Simulation summary

Y2TeSe2 (space group Immm, orthorhombic) / ensemble Monte Carlo (on r2SCAN's valleys corrected by HSE06) / percentage fall in electron velocity from its maximum on doubling the field 10 % / peak electron drift velocity 0.70 10⁷ cm/s / applied field needed to bring electrons to 90% of their highest drift velocity 59 kV/cm / electron drift mobility in the field direction from Monte Carlo simulation 140 cm²/(V s) / mean electron energy ⟨E⟩ (F = 100 kV/cm) 0.156 eV / mean electron velocity over the first 50 nm of travel (E = 100 kV/cm) 0.85 10⁷ cm/s